Computed values

compound	space group	functional	mass density [g cm⁻³]
silver rhodium fluoride Ag3RhF7	Cm	r2SCAN meta-GGA	6.06